Formula, Symmetry, Theory, Remark, Cell volume V (8 atoms) [Å³]
In₄N₂PSb, "P3m1, no. 156", CHGNet 0.3.0 (machine-learned potential), doubtful: it relaxed to a cell whose proportions differ from the given one's by over 8%, 176.7